Calculated properties

Crystal & Symmetry & System & Theory & Result \\
\hline
MoP & P$\bar{6}$m2 & pressure: 8 GPa & PET-OMAD-S (machine-learned potential) & lowest zone-centre optic mode frequency (negative when imaginary) 420.4 1/cm; mean coefficient of linear thermal expansion at T = 300 K 5.544 10⁻⁶/K; in-plane (⊥ c) coefficient of linear thermal expansion at 300 K 7.173 10⁻⁶/K; α$_c$ at 300 K 2.286 10⁻⁶/K; mean Gruneisen parameter ⟨γ⟩ (300 K) 1.638; C$_P$(T = 300 K) 41.78 J/(mol K) \\
Y$_2$Ir$_5$B$_4$ & Fmmm & - & PBEsol, quasi-harmonic to first order, at constant pressure, with the electrons' part, if any & heat capacity at constant pressure at 300 K by PBEsol 232 J/(mol K) \\